Calculated properties

At the r2SCAN+rVV10 level, the 237Np Mössbauer spectrum of InNpI4 (C2/c) shows a δ(Np) relative to NpAl2 of 27 mm/s. According to r2SCAN shifted to the HSE06 gap, LiNpO2(AsO4) (#2) has a direct optical absorption onset E_onset at 1 μm⁻¹ of 5.07 eV, a calculated absorption onset energy minus bandgap of 1.27 eV, a direct optical absorption onset E_onset at 10 μm⁻¹ of 5.46 eV, a direct contribution to the absorption coefficient at 589 nm of 0.00 per μm and an ideal PCE at 0.5 μm absorber thickness (direct transitions only) of 0.0 %. According to PBEsol+SOC, MgZrAuZn (#216) has a formation energy per atom of -0.47 eV/atom. At the r2SCAN with HSE06 band edges level, a-ZrO2 with an Os3Pt metal gate (remark: a learned potential made the glass; doubtful) shows a p-SBH of 3.313 eV. According to r2SCAN + spin-orbit coupling, p-type carriers in Sr2Bi2O2S3 (#12) has a maximum S²σ/τ at 300 K of 8.4 ×10¹⁰ W/(m K² s), a maximum S²σ/τ at 600 K of 26 ×10¹⁰ W/(m K² s) and a maximum S²σ/τ at 900 K of 43 ×10¹⁰ W/(m K² s). At the r2SCAN level, LiYCu2P2 (#164) shows a L* (CIELAB colour) of 71, an a* of 2, a CIE b* of 0.00 and a chroma (C*_ab) of 2. According to r2SCAN with HSE06 band edges, C_O in CaTe2O5 (#14) (4e site at (0.48, 0.61, 0.09), most favorable growth conditions for the defect) (remark: further charges may be stable) has a formation energy (charge +1, Fermi level at VBM) of 2.55 eV, a formation energy (charge 0, Fermi level at VBM) of 5.21 eV and a formation energy (charge -1, Fermi level at VBM) of 8.44 eV. At the r2SCAN level, a (11-20) slab of Cs2HfTe3O12 (#166) shows a surface energy σ of 1.11 J/m^2. According to r2SCAN, Y2ZrGa9 (#123) has a volume per atom of 18.4 Å3/atom. At the r2SCAN level, Zn5SSe3Te (#44) (remark: without LO-TO splitting) shows a highest-frequency Γ mode without LO–TO splitting of 292 cm^-1. According to r2SCAN, YIrGa6 (P4/mmm) has a R at λ = 450 nm of 55 %, a R at λ = 550 nm of 59 %, a R at λ = 633 nm of 58 % and a R at λ = 650 nm of 57 %. At the r2SCAN+rVV10 level, (C6H18N2)Cl2 (#2) shows an EFG V_zz (N) of -3.17 ×10²¹ V/m², an electric field gradient asymmetry η at the nitrogen nucleus of 0.27, a magnitude of the N quadrupole coupling constant of 1.57 MHz, a position of the highest-frequency peak in the nitrogen NQR spectrum of 1.28 MHz, an EFG V_zz (Cl) of 3.26 ×10²¹ V/m² and an electric field gradient asymmetry η at the chlorine nucleus of 0.32. According to PET-OMat-S (machine-learned potential), CaAu4Bi4 (#87) has a G_Hill of 6.71 GPa, a VRH Young's modulus of 19.09 GPa, a stiffness matrix element C11 of 49.45 GPa, a stiffness matrix element C12 of 29.73 GPa, a stiffness matrix element C13 of 36.72 GPa and a stiffness matrix element C33 of 73.47 GPa. According to r2SCAN, MgSnF6 (P312) has a lowest Γ-point phonon frequency excluding acoustic modes (imaginary reported as negative) of 132.1 cm^-1, a direction-averaged optical dielectric constant of 2.109, a zero-frequency electronic refractive index (directional average) of 1.452 and a n_e − n_o of 0.008. At the HSE06 level, CaCuF5 (#15) shows an optical dielectric constant of 2.64, a real part of the refractive index of 1.63, a birefringence Δn of 0.064, a sub-bandgap reflectance of 0.057 and a high-frequency polarizability α_∞ of 8.13 Å³ per formula unit. According to r2SCAN, zinc titanium nitride (ZnTiN2) (#8) has a formation energy per atom of -1.02 eV/atom.